Simulation summary

Compound  Symmetry  Functional  Result
Ag₈Ga₃  C2/m  DFT-r2SCAN  mean Bader charge on silver atoms -0.10 e; mean Bader charge on gallium atoms 0.27 e
ZrI₅  P1̄  r2SCAN+rVV10  mean Bader charge on zirconium atoms 1.99 e; mean Bader charge on iodine atoms -0.40 e
Na₃Zn₂AuO₆  C2/m  DFT-r2SCAN  mean Bader charge on sodium atoms 0.87 e; mean Bader charge on zinc atoms 1.32 e; mean Bader charge on gold atoms 1.62 e; mean Bader charge on oxygen atoms -1.14 e
Y₂Zn₂Al  Cmmm  DFT-r2SCAN  mean Bader charge on yttrium atoms 1.50 e; mean Bader charge on zinc atoms -1.03 e; mean Bader charge on aluminum atoms -0.93 e
Ir₂CuGe  Fm3̄m  DFT-r2SCAN  mean Bader charge on iridium atoms -0.56 e; mean Bader charge on copper atoms 0.36 e; mean Bader charge on germanium atoms 0.77 e
ordered SrBr₁.₅Cl₀.₅  C2/m  r2SCAN+rVV10  mean Bader charge on strontium atoms 1.61 e; mean Bader charge on bromine atoms -0.80 e; mean Bader charge on chlorine atoms -0.84 e
ThCuPO  P4/nmm  DFT-r2SCAN  mean Bader charge on thorium atoms 2.43 e; mean Bader charge on copper atoms 0.19 e; mean Bader charge on phosphorus atoms -1.26 e; mean Bader charge on oxygen atoms -1.37 e
BaAgIn₃  Cmcm  DFT-r2SCAN  mean Bader charge on barium atoms 1.26 e; mean Bader charge on silver atoms -0.67 e; mean Bader charge on indium atoms -0.20 e
Na₃Sc₂AlSe₆  C2/m  DFT-r2SCAN  mean Bader charge on sodium atoms 0.86 e; mean Bader charge on scandium atoms 1.82 e; mean Bader charge on aluminum atoms 2.22 e; mean Bader charge on selenium atoms -1.41 e
Nb₂OsB₂  P4/mnc  DFT-r2SCAN  mean Bader charge on niobium atoms 1.41 e; mean Bader charge on osmium atoms -0.87 e; mean Bader charge on boron atoms -0.97 e
La₂AgIn₇  P4mm  DFT-r2SCAN  mean Bader charge on lanthanum atoms 1.46 e; mean Bader charge on silver atoms -0.75 e; mean Bader charge on indium atoms -0.31 e
TaPdPt₄  C2/m  DFT-r2SCAN  mean Bader charge on tantalum atoms 1.85 e; mean Bader charge on palladium atoms -0.06 e; mean Bader charge on platinum atoms -0.45 e
HgMoCl₅  P1̄  r2SCAN+U+rVV10  mean Bader charge on mercury atoms 0.87 e; mean Bader charge on molybdenum atoms 1.72 e; mean Bader charge on chlorine atoms -0.52 e
La₂OSe₂  Pnma  r2SCAN+rVV10  mean Bader charge on lanthanum atoms 1.95 e; mean Bader charge on oxygen atoms -1.35 e; mean Bader charge on selenium atoms -1.28 e
C₁₄H₁₂O₄S₈  P1̄  r2SCAN+rVV10  mean Bader charge on carbon atoms 0.15 e; mean Bader charge on hydrogen atoms 0.06 e; mean Bader charge on oxygen atoms -1.11 e; mean Bader charge on sulfur atoms 0.20 e
C₁₆H₁₄N₂O₃S  P1̄  r2SCAN+rVV10  mean Bader charge on carbon atoms 0.10 e; mean Bader charge on hydrogen atoms 0.13 e; mean Bader charge on oxygen atoms -1.33 e; mean Bader charge on nitrogen atoms -1.32 e; mean Bader charge on sulfur atoms 3.20 e
CaB4S7  Pmn21  DFT-r2SCAN  mean Bader charge on calcium atoms 1.60 e; mean Bader charge on boron atoms 1.63 e; mean Bader charge on sulfur atoms -1.16 e
Rb₃HoTm₂O₆  C2/m  DFT-r2SCAN  mean Bader charge on rubidium atoms 0.81 e; mean Bader charge on holmium atoms 2.12 e; mean Bader charge on thulium atoms 2.14 e; mean Bader charge on oxygen atoms -1.47 e
K3Y3HfSe8  R-3m  r2SCAN+rVV10  mean Bader charge on potassium atoms 0.81 e; mean Bader charge on yttrium atoms 1.97 e; mean Bader charge on hafnium atoms 2.15 e; mean Bader charge on selenium atoms -1.31 e
La6BiP2Se3  C2/m  r2SCAN+rVV10  mean Bader charge on lanthanum atoms 1.60 e; mean Bader charge on bismuth atoms -1.55 e; mean Bader charge on phosphorus atoms -1.88 e; mean Bader charge on selenium atoms -1.44 e
Cs₄MnCl₆  Cc  r2SCAN+U+rVV10  mean Bader charge on cesium atoms 0.86 e; mean Bader charge on manganese atoms 1.36 e; mean Bader charge on chlorine atoms -0.80 e
MnPd₄Au₄  I4/mmm  DFT-r2SCAN  mean Bader charge on manganese atoms 1.05 e; mean Bader charge on palladium atoms -0.09 e; mean Bader charge on gold atoms -0.18 e
CeH2Cl6  C2/c  r2SCAN+rVV10  mean Bader charge on cerium atoms 2.20 e; mean Bader charge on hydrogen atoms 0.35 e; mean Bader charge on chlorine atoms -0.48 e
ScRh₆Ir  P4/mmm  DFT-r2SCAN  mean Bader charge on scandium atoms 1.59 e; mean Bader charge on rhodium atoms -0.24 e; mean Bader charge on iridium atoms -0.14 e
Ca₂NiZn₂  C2/m  DFT-r2SCAN  mean Bader charge on calcium atoms 1.32 e; mean Bader charge on nickel atoms -1.03 e; mean Bader charge on zinc atoms -0.80 e
Ag₃ZnGa₇  C2/m  DFT-r2SCAN  mean Bader charge on silver atoms -0.18 e; mean Bader charge on zinc atoms -0.02 e; mean Bader charge on gallium atoms 0.08 e
BaRhSn₃  I4mm  DFT-r2SCAN  mean Bader charge on barium atoms 1.23 e; mean Bader charge on rhodium atoms -0.98 e; mean Bader charge on tin atoms -0.08 e
Sr2Pt2GaAl  Ibam  DFT-r2SCAN  mean Bader charge on strontium atoms 1.33 e; mean Bader charge on platinum atoms -2.41 e; mean Bader charge on gallium atoms 0.38 e; mean Bader charge on aluminum atoms 1.78 e
HfPtCu  I4mm  DFT-r2SCAN  mean Bader charge on hafnium atoms 1.80 e; mean Bader charge on platinum atoms -1.47 e; mean Bader charge on copper atoms -0.33 e
CsNaSnF₆  Pbcn  DFT-r2SCAN  mean Bader charge on cesium atoms 0.94 e; mean Bader charge on sodium atoms 0.91 e; mean Bader charge on tin atoms 2.83 e; mean Bader charge on fluorine atoms -0.78 e
ScIr2Ga  Fm-3m  DFT-r2SCAN  mean Bader charge on scandium atoms 1.60 e; mean Bader charge on iridium atoms -1.14 e; mean Bader charge on gallium atoms 0.67 e
Mg₂Ag₃Au₃  Immm  DFT-r2SCAN  mean Bader charge on magnesium atoms 1.61 e; mean Bader charge on silver atoms -0.21 e; mean Bader charge on gold atoms -0.87 e